Computed values

HfNbB3 (Cmcm) was studied in DFT-r2SCAN, where its elastic constant (C44) equals 230 GPa, its elastic constant (C55) equals 265 GPa and its elastic constant (C66) equals 250 GPa. Within r2SCAN+U, Ba6Co5O15 (P1) is found to have an elastic constant (C11) of 164 GPa, an elastic constant (C12) of 79.9 GPa, an elastic constant (C13) of 81.6 GPa, an elastic constant (C22) of 161 GPa, an elastic constant (C23) of 79.6 GPa and an elastic constant (C33) of 166 GPa. Ta3V8Pt (#160) was studied in DFT-r2SCAN, where its elastic constant (C11) equals 324 GPa, its elastic constant (C12) equals 152 GPa, its elastic constant (C13) equals 155 GPa, its elastic constant (C33) equals 329 GPa, its elastic constant (C44) equals 78.1 GPa and its elastic constant (C14) equals 1.4 GPa. Within r2SCAN+rVV10, C8H8Cl2CoN2S2 (#15) is found to have an elastic constant (C46) of 2.5 GPa. Within DFT-r2SCAN, MgTiCoRh (#216) is found to have an elastic constant (C11) of 220 GPa, an elastic constant (C12) of 101 GPa and an elastic constant (C44) of 77.9 GPa. Within r2SCAN+U, Mn4FeO8 (#12) is found to have an elastic constant (C11) of 261 GPa, an elastic constant (C12) of 74.1 GPa, an elastic constant (C13) of 41.1 GPa, an elastic constant (C22) of 315 GPa, an elastic constant (C23) of 44.1 GPa and an elastic constant (C33) of 106 GPa. Within DFT-r2SCAN, Ag2HgSiS4 (#31) is found to have an elastic constant (C11) of 76.3 GPa, an elastic constant (C12) of 48.8 GPa, an elastic constant (C13) of 41.2 GPa, an elastic constant (C22) of 81.4 GPa, an elastic constant (C23) of 53.8 GPa and an elastic constant (C33) of 105 GPa. Within r2SCAN+rVV10, copper(II) hexafluoroantimonate (#2) is found to have an elastic constant (C24) of 0.8 GPa, an elastic constant (C25) of 2.3 GPa, an elastic constant (C26) of 8.5 GPa, an elastic constant (C34) of 1.0 GPa, an elastic constant (C35) of 0.4 GPa and an elastic constant (C36) of -1.2 GPa. Within DFT-r2SCAN, BaCuN (C2/c) is found to have an elastic constant (C44) of 22.7 GPa, an elastic constant (C55) of 23.2 GPa, an elastic constant (C66) of 25.8 GPa, an elastic constant (C15) of 0.9 GPa, an elastic constant (C25) of -2.6 GPa and an elastic constant (C35) of 1.4 GPa. Y2PdPt3Ga2 (#156) was studied in DFT-r2SCAN, where its elastic constant (C11) equals 204 GPa, its elastic constant (C12) equals 129 GPa, its elastic constant (C13) equals 90.6 GPa, its elastic constant (C33) equals 184 GPa, its elastic constant (C44) equals 47.8 GPa and its elastic constant (C14) equals 0.1 GPa. Within r2SCAN+U, Sr6MnIn(BO3)6 (#2) is found to have an elastic constant (C44) of 59.1 GPa, an elastic constant (C55) of 45.9 GPa, an elastic constant (C66) of 56.8 GPa, an elastic constant (C14) of 8.1 GPa, an elastic constant (C15) of 3.1 GPa and an elastic constant (C16) of 15.6 GPa. K2ZnP4O12 (#9) was studied in DFT-r2SCAN, where its elastic constant (C46) equals 2.3 GPa.